* Ta2PtTe6 (C2/m): r2SCAN+rVV10 volume 27 Å³/atom
* Sr2AgIn4Ga3 (P-4m2): DFT-r2SCAN electrons per atom (filled shells, Ag 4d) 9.8, band centre from the Fermi level (filled shells, Ag 4d) -5.08 eV, electrons per atom (filled shells, In 5s) 1.1, band centre from the Fermi level (filled shells, In 5s) -5.87 eV, electrons per atom (filled shells, In 5p) 2.3, band centre from the Fermi level (filled shells, In 5p) -3.05 eV
* monoclinic Ge1 Sc5 Te5 (No. 12): r2SCAN+rVV10 electrons per atom (filled shells, Te 5s) 1.7, band centre from the Fermi level (filled shells, Te 5s) -11.95 eV, electrons per atom (filled shells, Te 5p) 4.7, band centre from the Fermi level (filled shells, Te 5p) -3.57 eV
* monoclinic Li5 O5 Ta1 (No. 12), interstitial tantalum, in the growth regime where the defect forms most readily: r2SCAN with HSE06 band edges (remark: further charges may be stable) formation energy with Fermi level in mid gap 0.02 eV
* rhombohedral Cu1 Ir3 (No. 166): DFT-r2SCAN absorption of a small sphere in water (400 to 700 nm) 9.6 μm²/μm³, absorption of a small sphere in water (700 to 1350 nm) 1.8 μm²/μm³
* hexagonal Ni2 Te1 Y2 (No. 187), +2% equibiaxial strain in (0001): DFT-PBEsol lowest optical phonon at the zone centre (negative if imaginary) 79.99 cm⁻¹
* orthorhombic Cs1 Te3 Tm1 Zn1(010) slab (No. 63), a half-occupied layer of Cs termination above a half-occupied layer of Cs and 2 Te, from the bulk band edges: r2SCAN+rVV10 (remark: 4f levels left out) surface ionization energy 2.6 eV
* monoclinic Ca8 Ir2 Zn1 (No. 8): DFT-r2SCAN field gradient Vzz (Zn) -2.68 ×10²¹ V/m², field gradient's asymmetry (Zn) 0.65, quadrupole coupling size (Zn) 7.90 MHz, highest NQR line (Zn) 2.22 MHz
* CsAgCl4 (C2/c): r2SCAN+rVV10 formation energy -1.2 eV/atom
* orthorhombic scandium sesquitelluride (No. 71): r2SCAN+rVV10 shifted to the HSE06 gap calculated onset above band gap 0.80 eV, onset of direct absorption at 10 per μm 1.84 eV, direct absorption at 589 nm 15 per μm, efficiency of an ideal solar cell 0.5 μm thick by direct absorption 9.1 %
* tetragonal Ge2 Mn2 Tb1 (No. 139): DFT-r2SCAN plasma frequency 1.74 eV, rms Fermi velocity 1.96 ×10⁵ m/s, resistivity times mean free path 36.8 ×10⁻¹⁶ Ω m², lowest plasma frequency 1.59 eV, highest plasma frequency 2.00 eV, resistivity times mean free path along best axis 33.9 ×10⁻¹⁶ Ω m²
* trigonal Hf2 Se2 Te4 W1 (No. 156): rVV10 lowest optical phonon at the zone centre (negative if imaginary) 18.56 cm⁻¹
* LaYTe3 (Cmcm), Mg on La's site: r2SCAN+rVV10 with HSE06 band edges transition level above valence band (0/-1) 0.02 eV, transition level below conduction band (0/-1) 0.55 eV
* Ca3Pt7Al2 (R-3m), (01-12) surface, ending in Pt2Al over Ca: DFT-r2SCAN tensile surface stress averaged over directions 1.7 N/m
* tetragonal Ge1 Ni7 P2 Sb2 (No. 139): DFT-r2SCAN interband ε2 (3 eV) 10, interband ε2 (5 eV) 7.5
* VMo2B4 (Immm): DFT-r2SCAN quadrupole coupling size (Mo) 1.58 MHz, highest NQR line (Mo) 0.474 MHz
* SrNi2V2O8 (R-3): r2SCAN+U bulk modulus 85 GPa
* Y2MgAg (P4/mmm): DFT-r2SCAN (remark: metallic, and in good metals electrons carry most of the heat) electronic thermal conductivity by Wiedemann Franz at 300 K 18 W/(m K), bulk over shear modulus 1.76, longitudinal sound speed 4.39 km/s, transverse sound speed 2.50 km/s, mean sound speed 2.78 km/s, Debye temperature 281 K, minimum lattice thermal conductivity 0.60 W/(m K)
* amorphous Ga25As24Ge20Se31: DFT-r2SCAN (remark: a learned potential made the glass) static dielectric constant 17.440
* rhombohedral Cd1 Se2 Te3 Zn4 (No. 160), +2% strain along [11̄00], no Poisson relaxation: PET-OMat-S (machine-learned potential) lowest optical phonon at the zone centre (negative if imaginary) 23.81 cm⁻¹
* SrAu2GeSn (Imm2): PBEsol+D3 (remark: doubtful: it includes the strain energy of another functional's geometry) formation energy -0.5 eV/atom
* B2 VRu: DFT-r2SCAN wavelength (dip in reflectance) 520 nm, reflectance (dip in reflectance) 56 %
* gamma-silver monoiodide: PBE0 (remark: of the electrons alone, at long wavelengths) refractive index 2.05, birefringence 0.000 [experiment: refractive index = 2.22 (sphalerite, at 589 nm); AgI (iodyrite, P63mc): size of the birefringence = 0.01 (single crystal, at 589 nm)]
* monoclinic As1 Ba1 Se3 (No. 14), 600 K: r2SCAN+rVV10 lattice thermal conductivity (a) 0.50 W/(m K), lattice thermal conductivity (b) 0.47 W/(m K), lattice thermal conductivity (c) 0.63 W/(m K)